Calculated properties

At the r2SCAN level, rhombohedral Ca2LuSbO6 (space group R-3) shows a unit cell volume (hexagonal axes) of 391.5 Å³ and a number of atoms in the cell of 30.

At the r²SCAN+rVV10 level, triclinic C26H20Eu2N4O18 (space group P-1) shows a unit cell volume (Z = 1) of 704.9 Å³.

According to rev-vdW-DF2, monoclinic Sn2S2SeTe (space group Pm) has a unit cell volume of 156.7 Å³ and a number of formula units Z of 1.

At the r²SCAN+rVV10 level, rhombohedral CNI (space group R3m) shows a unit cell volume (hexagonal axes, 9 atoms) of 223.9 Å³ and a volume per atom of 24.88 Å³.

At the RPBE level, hexagonal Pd2CuSn (space group P-6m2) shows a unit cell volume of 76.26 Å³ and a number of formula units Z of 1.

At the r²SCAN+rVV10 level, orthorhombic Mg9Te2Se5S2 (space group Pmn21) shows a unit cell volume (36 atoms) of 958.3 Å³.

According to r2SCAN, rhombohedral PrAcAl2O6 (space group R32) has a unit cell volume (hexagonal axes, 30 atoms) of 333.6 Å³.

According to r2SCAN, MgCdZn2Te4 (space group I-42m) has a unit cell volume (16 atoms) of 503.2 Å³.

According to MACE-MPA-0 (machine-learned potential), Pt6Ge2Si (space group P-62m) has a unit cell volume of 138.5 Å³, a number of atoms in the cell of 9 and a volume per atom of 15.38 Å³.

According to r2SCAN, monoclinic Ta2NbCN2 (space group Pm) has a unit cell volume of 70.02 Å³ and a number of atoms in the cell of 6.

According to r2SCAN, AlB2-type uranium disilicide (remark: doubtful: the cell isn't fully relaxed) has a unit cell volume of 54.23 Å³ and a number of formula units Z of 1.

At the SCAN level, tetragonal Mn2CoInN (space group P4/mmm) (remark: doubtful) shows a unit cell volume of 62.81 Å³ and a number of formula units Z of 1.

According to HSE06, hexagonal CaInSn (space group P63/mmc) has a unit cell volume (6 atoms) of 163.3 Å³.

At the PBEsol level, orthorhombic Au12Sn3Sb (space group Fmm2) (remark: doubtful: it relaxed to a cell whose proportions differ from the given one's by over 8%) shows a unit cell volume (64 atoms) of 1187 Å³.

According to WC, cubic Ni2GeSe4 (space group Fd-3m) has a unit cell volume of 1085 Å³ and a number of atoms in the cell of 56.

According to HSE06, hexagonal BaAg2 (space group P6/mmm) has a unit cell volume of 92.62 Å³ and a number of atoms in the cell of 3.

According to r2SCAN, cubic Pa15SbN16 (space group Im-3m) has a unit cell volume of 980.5 Å³ and a number of atoms in the cell of 64.

At the OFR2 level, hexagonal TaNiGa (space group P-6m2) shows a unit cell volume (Z = 1) of 41.78 Å³.

According to PBEsol, tetragonal Ta2WAl (space group P4/mmm) has a unit cell volume (4 atoms) of 66.15 Å³.

At the SCAN+rVV10 level, hexagonal TiRuGe (space group P63/mmc) shows a unit cell volume (6 atoms) of 85.31 Å³ and a volume per atom of 14.22 Å³.

According to r2SCAN, Pd4Te (space group Fdd2) has a unit cell volume (Z = 8) of 662.4 Å³.

At the r²SCAN+U+rVV10 level, monoclinic BaMnBr5 (space group C2/c) shows a unit cell volume (Z = 4) of 824.0 Å³.

At the HSE06 level, tetragonal PbSiO4 (space group I-4) shows a unit cell volume of 222.6 Å³ and a number of atoms in the cell of 12.

According to SevenNet-0 (machine-learned potential), trigonal CaRu2S6 (space group P-31m) has a unit cell volume of 170.2 Å³ and a number of formula units Z of 1.